Compound  Symmetry  Theory  Lowest optical phonon frequency at Γ (imaginary shown as negative) [cm-1]  Average linear thermal expansion coefficient at 300 K [ppm/°C]  Grüneisen parameter at 300 K  Isobaric heat capacity at 300 K [J/(mol K)]  S(298.15 K) [J/(mol K)]
Al2Ga3N5  Imm2  DFT-r2SCAN  135.3  3.159  0.775  165.0  137.0